LaFeGeN (space group P4/nmm)
functional: r2SCAN meta-GGA
remark: metallic, and in good metals electrons carry most of the heat
bulk over shear modulus: 1.94
longitudinal sound speed: 5.36 km/s
transverse sound speed: 2.96 km/s
mean sound speed: 3.30 km/s
Debye temperature: 387 K
minimum lattice thermal conductivity: 0.97 W/(m K)

YSc2MgZn4 (space group #166)
functional: r2SCAN meta-GGA
unscreened plasma energy of free electrons: 3.78 eV
least unscreened plasma energy over polarisations: 3.57 eV
lowest plasmon: 13.37 eV
sunlight absorbed by an opaque piece: 43 %
daylight through a 10 nm film: 27 %
width of hyperbolic range: 0.00 eV

MnNbVO6 (space group #29)
functional: r2SCAN+U
net magnetic moment: 0.56 μB/atom

alpha-Ge3N4(10-10) slab, terminated by Ge over Ge and 2 N, from the bulk band edges
functional: r2SCAN meta-GGA
surface ionization energy: 6.11 eV

68Ta2O5–32Al2O3 glass (mol%)
functional: r2SCAN+rVV10
remark: a learned potential made the glass
density: 6.60 g/cm³

MnGeO (space group #31)
functional: r2SCAN meta-GGA
formation energy: -1.00 eV/atom

LiAlVF6 (space group #163)
functional: r2SCAN+U
mean Bader basin volume (Li): 3.4 Å³
mean Bader basin volume (Al): 3.0 Å³
mean Bader basin volume (V): 10.6 Å³
mean Bader basin volume (F): 13.4 Å³

AgAlSnSe4 (space group #82)
functional: r2SCAN+rVV10 and r2SCAN
electron Frohlich coupling: 0.424
electron polaron binding: 11 meV
electron polaron mass: 0.21 m_e
hole Frohlich coupling: 0.761
hole polaron binding: 19 meV
hole polaron mass: 0.83 m_e